{"formula": "HgZnSeTe", "sg": "P3m1", "xc": "PET-MAD-S 1.6 (machine-learned potential)", "conventional cell volume [Å³]": 116.1, "number of atoms in the cell": 4, "volume per atom [Å³]": 29.01}
{"formula": "ordered MgGeP1.5As0.5", "sg": "Pm", "xc": "r2SCAN0", "conventional cell volume (16 atoms) [Å³]": 360.4, "volume per atom [Å³]": 22.52}
{"formula": "HgPb5S6", "sg": "P-6m2", "xc": "PBEsol", "conventional cell volume [Å³]": 361.6, "number of atoms in the cell": 12, "volume per atom [Å³]": 30.13}
{"formula": "AgLaO3", "sg": "Pbcm", "xc": "PBE", "conventional cell volume [Å³]": 306.8, "number of formula units Z": 4}
{"formula": "F8Mn2NiZn", "sg": "Immm", "xc": "PBE", "conventional cell volume [Å³]": 303.4, "number of atoms in the cell": 24}
{"formula": "ordered Sn1.5Si1.5C", "sg": "Pmm2", "xc": "r2SCAN", "conventional cell volume [Å³]": 155.3, "number of atoms in the cell": 8}
{"formula": "Au4V", "sg": "C2/m", "xc": "r2SCAN", "conventional cell volume (10 atoms) [Å³]": 170.1, "volume per atom [Å³]": 17.01}
{"formula": "GaNbO6W", "sg": "Cc", "xc": "r2SCAN+U", "conventional cell volume (Z = 4) [Å³]": 572.4}
{"formula": "Cs3Fe2O5Rb", "sg": "C2/c", "xc": "PBE+U", "conventional cell volume [Å³]": 1018, "number of atoms in the cell": 44, "volume per atom [Å³]": 23.13}
{"formula": "AlCu4Ni2", "sg": "R3m", "xc": "PBEsol", "conventional cell volume (hexagonal axes) [Å³]": 240.5, "number of atoms in the cell": 21, "volume per atom [Å³]": 11.45}
{"formula": "KCuCl2", "sg": "R-3m", "xc": "LDA", "conventional cell volume (hexagonal axes) [Å³]": 385.0, "number of formula units Z": 3}
{"formula": "HO3PTl", "sg": "P21/c", "xc": "r2SCAN+rVV10", "conventional cell volume (24 atoms) [Å³]": 349.9}
{"formula": "DyIrSi3", "sg": "I4mm", "xc": "PBEsol+U", "conventional cell volume [Å³]": 167.8, "number of atoms in the cell": 10, "volume per atom [Å³]": 16.78}
{"formula": "K2O4W", "sg": "I-42m", "xc": "HSE06", "conventional cell volume (14 atoms) [Å³]": 366.2}
{"formula": "P2Se6Sn", "sg": "P-31c", "xc": "r2SCAN+rVV10", "conventional cell volume (Z = 2) [Å³]": 470.2}
{"formula": "Mg3ScY", "sg": "P-1", "xc": "r2SCAN", "conventional cell volume [Å³]": 249.8, "number of atoms in the cell": 10}
{"formula": "Cd2S3Zn", "sg": "Imm2", "xc": "r2SCAN", "conventional cell volume [Å³]": 279.7, "number of formula units Z": 2}
{"formula": "Ca2CuO3", "sg": "Immm", "xc": "r2SCAN", "conventional cell volume (12 atoms) [Å³]": 148.7}
{"formula": "Br4Cs2Pd", "sg": "P4/mmm", "xc": "optB86b-vdW", "conventional cell volume [Å³]": 283.6, "number of formula units Z": 1}
{"formula": "C6Mo3Si2Ti", "sg": "P3m1", "xc": "r2SCAN", "conventional cell volume [Å³]": 143.9, "number of formula units Z": 1, "volume per atom [Å³]": 11.99}
{"formula": "ordered Ge0.5Si0.5O2", "sg": "Cmmm", "xc": "PBEsol", "conventional cell volume [Å³]": 103.0, "number of atoms in the cell": 12}
{"formula": "PdPtSi", "sg": "Pm", "xc": "PET-OMat-S (machine-learned potential)", "conventional cell volume [Å³]": 132.2, "number of atoms in the cell": 9}
{"formula": "C2FeMn5", "sg": "Pmn21", "xc": "SevenNet-l3i5 (machine-learned potential)", "conventional cell volume (16 atoms) [Å³]": 147.9}
{"formula": "AsBaCo2O8Sb", "sg": "R3", "xc": "revPBE", "conventional cell volume (hexagonal axes) [Å³]": 576.3, "number of atoms in the cell": 39, "volume per atom [Å³]": 14.78}